{"compound": "C2H4N4", "space_group": "Cc", "method": "DFT-HSE06", "calculated band gap [eV]": 6.8}
{"compound": "C14H13BrClN3O3", "space_group": "P-1", "method": "DFT-HSE06", "calculated band gap [eV]": 3.0}
{"compound": "C16H8F4I2N2O2", "space_group": "P-1", "method": "DFT-HSE06", "calculated band gap [eV]": 2.5}
{"compound": "IrNaKF6", "space_group": "P312", "method": "DFT-r2SCAN", "calculated band gap [eV]": 0.5}
{"compound": "marcasite RuP2", "method": "an optimally tuned hybrid with spin-orbit coupling", "calculated band gap [eV]": 0.8, "lab value": "optical gap = 1.0 eV (298 K, approximate, sintered sample, diffuse reflectance)"}
{"compound": "Ni3ZnO4", "space_group": "R3m", "method": "r2SCAN+U", "calculated band gap [eV]": 1.2}
{"compound": "Th4Cm3O14", "space_group": "C2/m", "method": "DFT-HSE06", "calculated band gap [eV]": 1.4}
{"compound": "TiReB2", "space_group": "Amm2", "method": "DFT-HSE06", "calculated band gap [eV]": 0.0}
{"compound": "AlGaMgTe3Se", "space_group": "P1", "method": "DFT-HSE06", "calculated band gap [eV]": 2.4}
{"compound": "Ga4P2AsSb", "space_group": "I-42m", "method": "rMGGAC", "calculated band gap [eV]": 1.5}
{"compound": "HgGaSeBr", "space_group": "P3m1", "method": "r2SCAN+rVV10", "calculated band gap [eV]": 1.3}
{"compound": "RbH2BrF8", "space_group": "C2/m", "method": "DFT-HSE06", "calculated band gap [eV]": 5.1}
{"compound": "KPF6", "space_group": "R-3", "system": "+1.8% [0001]/[11-20] shear strain", "method": "evGW0@r2SCAN", "remark": "doubtful: the cell may not be fully relaxed", "calculated band gap [eV]": 13.2}
{"compound": "PrSCl", "space_group": "P4/nmm", "method": "M06-SX", "calculated band gap [eV]": 1.9}
{"compound": "ZnAu2SiTe4", "space_group": "I-42m", "method": "DFT-HSE06", "calculated band gap [eV]": 0.3}
{"compound": "Ge2Po3O10", "space_group": "P-1", "method": "DD-r2SCANH with spin-orbit coupling", "calculated band gap [eV]": 3.4}